First-principles data

hexagonal WNbS4 (No. 187) was studied in GFN1-xTB (tight binding), where its unit-cell volume equals 100.8 Å³ and its number of formula units Z equals 1.